Simulation summary

[r2SCAN] Ba2AgZn2 [C2/m]: Ba 5d projected DOS at the Fermi level (states/eV per Ba atom) = 1.15, Ag 4d projected DOS at the Fermi level (states/eV per Ag atom) = 0.032, Zn 3d projected DOS at the Fermi level (states/eV per Zn atom) = 0.005
[HSE06] CdMnS2 [P3m1]: theoretical smallest direct gap = 2.85 eV
[r2SCAN+rVV10] Tl2MnHf2Se6 [C2/m]: energy above hull (E_hull) = 10 meV per atom, cohesive energy per atom = 4.57 eV atom⁻¹, theoretical density = 7.24 g/cm³, ΔEf with SOC = -1.113 eV atom⁻¹
[r2SCAN] TiCu5Zn2 [I4/mmm]: Ti 3d projected DOS at the Fermi level (states/eV per Ti atom) = 1.17, Cu 3d projected DOS at the Fermi level (states/eV per Cu atom) = 0.076, Zn 3d projected DOS at the Fermi level (states/eV per Zn atom) = 0.005